Formula, Space group, Functional, Remark, Result
V5W3Pd4, "Imm2, #44", PET-OMat-S (machine-learned potential), -, conventional cell volume (Z = 2) 355.4 Å³; volume per atom 14.81 Å³
AlNb4VN6, P3m1, DFT (PBEsol), -, cell volume V 118.0 Å³; number of atoms in the cell 12
SrNi2Ti2O7, "Fmm2, #42", r2SCAN+U, -, unit-cell volume 529.0 Å³; number of formula units Z 4; volume per atom 11.02 Å³
RhPt2, "Cmcm, #63", r2SCAN meta-GGA, -, unit cell volume 178.6 Å³; number of atoms in the cell 12
Pb2YNbO6, "Fm-3m, #225", r2SCAN meta-GGA, -, unit cell volume 585.8 Å³; number of formula units Z 4; volume per atom 14.65 Å³
AuCrF3, "Pmmn, #59", r2SCAN+U, -, unit-cell volume 545.2 Å³; number of formula units Z 8
Ba7PdZn, "C2/m, #12", r2SCAN meta-GGA, -, unit-cell volume 1833 Å³; number of formula units Z 4; volume per atom 50.91 Å³
K3AgO2, "Ibam, #72", r2SCAN meta-GGA, -, cell volume V 488.4 Å³; number of atoms in the cell 24
SnIn4Te7, "P-3m1, #164", r2SCAN+rVV10, doubtful: two programs disagree under rev-vdW-DF2, unit cell volume (12 atoms) 378.3 Å³
PdAu, "R-3m, #166", DFT (PBEsol), -, "conventional cell volume (hexagonal axes, Z = 3) 94.43 Å³"
GaAl3N4, Pm, WC, -, unit cell volume 86.38 Å³; number of formula units Z 1; volume per atom 10.80 Å³
A15 Mo3Si, -, PBE+rVV10L, -, unit-cell volume (8 atoms) 117.5 Å³
Co2Pt2Ni, "Imm2, #44", CHGNet 0.3.0 (machine-learned potential), -, unit cell volume (Z = 2) 129.2 Å³
AgGaC4P2N2, Cmm2, DFT (PBEsol), -, unit cell volume (20 atoms) 538.1 Å³
TiRuRhTl, "F-43m, #216", HSE06 hybrid DFT, -, unit cell volume (Z = 4) 250.1 Å³
Ag24Cd7O32, "I23, #197", r2SCAN meta-GGA, -, volume of the conventional unit cell (126 atoms) 1687 Å³